Formula	Space group	Method	Remark	Magnetic moment per formula unit [μB]
Co₄Al₃Si	P4/mmm	DFT-r2SCAN	-	1.58
Sr₃Ta₂O₈	C2/c	DFT-r2SCAN	-	0.00
NaCrP₂Se₆	C2	r²SCAN+rVV10	-	3.0
PtCo₂Al	I4̄m2	AM05	another spin order may be lower	2.70
Sc₂MgAl₂Si₂	C2/m	DFT-PBE	-	0.00
CeN₂	C2/c	DFT-r2SCAN	-	0.00
CeMg₂Rh₃	P3̄m1	DFT-r2SCAN	-	0.00
Co₃ZnH	R3m	DFT-PBEsol	-	0.00
NbVCo2Sb2	P-4m2	optB86b-vdW+SOC	another spin order may be lower	2.00
KTlCl	Cmcm	r²SCAN+rVV10	-	0.00
Y₆AlSi₂	Immm	DFT-r2SCAN	-	0.27
HfBeB	I4₁md	DFT-r2SCAN	-	0.00